Calculated properties

C11H9CuN2O6P (space group P-1) / r²SCAN+rVV10 / mean Bader effective charge Q_B of N -1.31 e / mean Bader effective charge Q_B of H 0.24 e / mean Bader effective charge Q_B of Cu 1.22 e / mean Bader effective charge Q_B of C 0.35 e / mean Bader effective charge Q_B of P 3.88 e / mean Bader effective charge Q_B of O -1.41 e
Sc4Pd2AuIn (space group R-3m) / r²SCAN / mean Bader effective charge Q_B of Sc 1.57 e / mean Bader effective charge Q_B of Pd -1.65 e / mean Bader effective charge Q_B of Au -1.95 e / mean Bader effective charge Q_B of In -1.03 e
La8NiAu2 (space group C2/m) / r²SCAN / mean Bader effective charge Q_B of La 0.74 e / mean Bader effective charge Q_B of Ni -1.81 e / mean Bader effective charge Q_B of Au -2.06 e
LaScAgAl (space group F-43m) / r²SCAN / mean Bader effective charge Q_B of La 1.21 e / mean Bader effective charge Q_B of Sc 1.42 e / mean Bader effective charge Q_B of Ag -1.19 e / mean Bader effective charge Q_B of Al -1.44 e
La3CuAg2 (space group P4/mmm) / r²SCAN / mean Bader effective charge Q_B of La 1.28 e / mean Bader effective charge Q_B of Cu -1.29 e / mean Bader effective charge Q_B of Ag -1.27 e
PbBiSbO6 (space group P-31c) / r²SCAN / mean Bader effective charge Q_B of Pb 2.16 e / mean Bader effective charge Q_B of Bi 2.10 e / mean Bader effective charge Q_B of Sb 3.03 e / mean Bader effective charge Q_B of O -1.21 e
CaPd2Cu3 (space group P6/mmm) / r²SCAN / mean Bader effective charge Q_B of Ca 1.42 e / mean Bader effective charge Q_B of Pd -0.61 e / mean Bader effective charge Q_B of Cu -0.07 e
TlHSO4 (space group P21/m) / r²SCAN / mean Bader effective charge Q_B of Tl 0.89 e / mean Bader effective charge Q_B of H 0.66 e / mean Bader effective charge Q_B of S 4.05 e / mean Bader effective charge Q_B of O -1.40 e